According to r²SCAN+rVV10 and r²SCAN, AsBFH4NO4 (space group Cc) (remark: signs depend on the cell's orientation) has a piezoelectric charge coefficient d11 of 0.1 pC/N, a piezoelectric charge coefficient d12 of -0.6 pC/N, a piezoelectric charge coefficient d13 of -0.8 pC/N, a piezoelectric charge coefficient d15 of 0.3 pC/N, a piezoelectric charge coefficient d24 of -0.4 pC/N and a piezoelectric charge coefficient d26 of -4.2 pC/N.
According to r²SCAN+rVV10, amorphous Si–Al–O–N (33.4 at.% Si, 4.6 at.% Al, 39.1 at.% O and 23 at.% N) (remark: a learned potential made the glass) has a glass-limit thermal conductivity at 300 K from Cahill's formula of 1.4 W/mK, a high-T Cahill-Watson-Pohl minimum thermal conductivity of 1.8 W/mK, a longitudinal sound speed c_L of 7.82 km/s and a transverse speed of sound of 4.57 km/s.
At the HSE06 with spin–orbit coupling level, Ba2Ca2P2Se (space group I4/mmm) shows an intrinsic S at T = 600 K (DOS scattering model) of -707 μV K⁻¹ and an intrinsic S at T = 900 K (DOS scattering model) of -488 μV K⁻¹.
According to r²SCAN, Ag3Cu7 (space group P4/mmm) has an avg. Bader vol. (Cu) of 11.7 Å³ and an avg. Bader vol. (Ag) of 16.8 Å³.
At the LDA (VWN) level, Ti3PtS8 (space group R-3m) (at 4.5 GPa) (remark: doubtful: the gap is so narrow that the bands may be crossed or inverted) shows a calculated minimum direct band gap of 0.130 eV.
According to r²SCAN with spin–orbit coupling, C6H12FeN8O8 (space group P-1) has a valence-band spin-splitting energy of 0.00 meV, a valence-band linear Rashba/Dresselhaus spin-splitting coefficient of 0.00 eV Å, a conduction-band spin splitting of 0.00 meV and a k-linear conduction-band spin-splitting coefficient of 0.00 eV Å.
At the N12 level, YRhSb (space group F-43m) shows a compression modulus of 107 GPa.
According to r²SCAN, O4Pb3 (space group Pbam) has a lowest optical-branch frequency at the BZ center (negative for an imaginary mode) of 31.51 cm⁻¹.